Computed values

compound, space group, functional, result
GaAl3O6, Ia-3, DFT (r2SCAN), conventional cell volume 724.8 Å³; number of formula units Z 8
AgSnBi, F-43m, DFT (r2SCAN), volume of the unit cell (Z = 4) 329.0 Å³; volume per atom 27.42 Å³
Hf5N4Se4, P2/m, r2SCAN+rVV10, unit cell volume 222.7 Å³; number of atoms in the cell 13
MgZnCd2S2Se2, Pm, PBEsol+U, unit cell volume 193.8 Å³; number of formula units Z 1; volume per atom 24.22 Å³
InCrBr7, P-1, r2SCAN+U+rVV10, cell volume V (18 atoms) 577.8 Å³
BaSc4Ru3Sb, P4/nmm, DFT (r2SCAN), unit cell volume 394.0 Å³; number of atoms in the cell 18
Cs2Pb2I2Cl3Br, Amm2, hybrid DFT (HSE06), unit cell volume 818.8 Å³; number of formula units Z 2; volume per atom 40.94 Å³
CsHgSb, Cmcm, r2SCAN+rVV10, unit cell volume (Z = 4) 523.1 Å³
Zr5TiGa2C2, Amm2, SevenNet-l3i5 (machine-learned potential), unit-cell volume (20 atoms) 349.0 Å³; volume per atom 17.45 Å³
Ag(HF2)F2, C2/m, DFT (r2SCAN), unit cell volume 142.2 Å³; number of atoms in the cell 12
KAuCl3, I4/mmm, HSEsol, unit-cell volume 567.0 Å³; number of atoms in the cell 20
Ti4Ag, I4/mmm, r2SCAN+SOC, unit cell volume (Z = 2) 171.8 Å³; volume per atom 17.18 Å³
AlB5N3Sb3, C2, PET-OMat-S+D3(BJ) (machine-learned potential), unit cell volume (24 atoms) 438.2 Å³
Ag2HgGeS2Se2, Fmm2, PET-OMat-S (machine-learned potential), unit cell volume (32 atoms) 820.3 Å³
MgSc2Pd3, P-3m1, MACE-MPA-0 (machine-learned potential), unit cell volume 210.5 Å³; number of atoms in the cell 12; volume per atom 17.54 Å³
CdSnTeSe, P-6m2, vdW-DF-C09, cell volume 284.7 Å³; number of formula units Z 2; volume per atom 35.59 Å³
Rb2TiBrCl5, I4mm, DFT (r2SCAN), unit-cell volume 514.2 Å³; number of formula units Z 2
LuScSi2O7, C2, PET-OMAD-S (machine-learned potential), cell volume (Z = 2) 264.7 Å³; volume per atom 12.03 Å³
RhTe6Cl3, R-3c, r2SCAN+rVV10, "conventional cell volume (hexagonal axes, 60 atoms) 1741 Å³"
KInP2S7, C2, PET-OMat-S (machine-learned potential), unit cell volume (22 atoms) 591.1 Å³
Cs2AgAuBr6, I4/mmm, optB88-vdW, unit cell volume 642.9 Å³; number of atoms in the cell 20; volume per atom 32.14 Å³
NaCaSb, F-43m, DFT (r2SCAN), unit cell volume 398.9 Å³; number of formula units Z 4
SeO3 (selenium trioxide), P6_322, DFT (r2SCAN), conventional cell volume (8 atoms) 73.38 Å³
monoclinic CuF2, P21/c, DFT (r2SCAN), volume of the unit cell (6 atoms) 68.88 Å³
BaGd2O4, Pnma, DFT (r2SCAN), volume of the unit cell 452.2 Å³; number of atoms in the cell 28
Pb2SbI, P4/mmm, DFT-PBE, volume of the unit cell (4 atoms) 145.0 Å³
MgY2Se4, C2, PET-MAD-S 1.6+D3(BJ) (machine-learned potential), volume of the unit cell (14 atoms) 447.5 Å³
In2GaN3, Cc, SevenNet-0 (machine-learned potential), unit-cell volume (24 atoms) 348.0 Å³
Sn4Ge7Pb, P3m1, DFT (r2SCAN), conventional cell volume (Z = 1) 339.8 Å³; volume per atom 28.32 Å³
HfO2, P42/nmc, DFT (r2SCAN), unit cell volume (6 atoms) 65.60 Å³
TaTiN2, Cmc2_1, hybrid DFT (HSE06), cell volume V (Z = 4) 162.0 Å³
Ta8Si, I4/mmm, DFT (LDA), unit cell volume (18 atoms) 303.3 Å³